Calculated properties

1. monoclinic Hg2Cr2O8·H2O (C2/c), conduction electrons: HSE06 + SOC peak thermoelectric power factor per relaxation time at 300 K 14 ×10¹⁰ W/(m K² s), peak thermoelectric power factor per relaxation time at 600 K 16 ×10¹⁰ W/(m K² s), peak thermoelectric power factor per relaxation time at 900 K 17 ×10¹⁰ W/(m K² s)